Computed values

## PbSnO3/SrZrO3 heterostructure, (001) orientation, at the in-plane lattice constant of PbSnO3
a dielectric-dependent hybrid+SOC results
remark: this method failed a lab check: barrier for electrons
CBM of SrZrO3 relative to PbSnO3: 1.866 eV

## polar orthorhombic ZrO2 (100) with an orthorhombic Gd3NbO7 (010) overlayer
r2SCAN+rVV10 results
work of separation: 1.92 J/m²
shortest nearest-neighbor distance across the interface: 2.09 Å
interface dipole: 0.09 eV